formula, symmetry, method, magnetic moment [Bohr magnetons per atom]
Gd2SeBr2, "R-3m, rhombohedral", r2SCAN+rVV10, 0.00